First-principles data

We ran PET-MAD-S 1.6 (machine-learned potential) on Zn5S3Se2 (C2) and found that its conventional cell volume is 415.7 Å³ and its number of atoms in the cell is 20.